First-principles data

Task: estimate the r²SCAN result for rhombohedral Rb3Mo2Cl9 [No. 160].
Answer: conventional cell volume (hexagonal axes) 1159 Å³ and number of atoms in the cell 42

Task: estimate the r²SCAN result for Ca2NiPd3Ga4 [P-4m2].
Answer: conventional cell volume 182.1 Å³ and number of atoms in the cell 10

Task: estimate the r2SCAN-L result for orthorhombic IrPSe [No. 31].
Answer: conventional cell volume 104.2 Å³ and number of atoms in the cell 6

Task: estimate the r²SCAN result for orthorhombic Ti3Al [No. 59].
Answer: conventional cell volume (Z = 2) 133.1 Å³

Q: What does r²SCAN give for orthorhombic Ca2PtZn5 [No. 63]?
A: The conventional cell volume is 612.2 Å³ and the number of formula units Z is 4.

Q: What does SevenNet-0 (machine-learned potential) give for tetragonal Ag3Te2 [No. 99]?
A: The conventional cell volume (5 atoms) is 127.3 Å³.

Task: estimate the r²SCAN result for orthorhombic LaInSb2 [No. 62].
Answer: conventional cell volume 477.4 Å³ and number of atoms in the cell 16

Q: What does BEEF-vdW give for monoclinic Ca2Pd2In [No. 15]?
A: The conventional cell volume is 482.5 Å³ and the number of atoms in the cell is 20.

Task: estimate the GGA-PBEsol result for monoclinic PtPdNi2SiGe3 [No. 6].
Answer: conventional cell volume (8 atoms) 114.2 Å³

Task: estimate the GGA-PBE result for RuNiPt2 [P4/mmm].
Answer: conventional cell volume 57.20 Å³, number of atoms in the cell 4 and volume per atom 14.30 Å³

Q: What does r2SCAN+rVV10 give for orthorhombic Nd2Te5 [No. 63]?
A: The conventional cell volume (Z = 4) is 869.7 Å³.

Task: estimate the EAM (force field) result for monoclinic Ni3Ag2PtCu9 [No. 8].
Answer: conventional cell volume (30 atoms) 381.2 Å³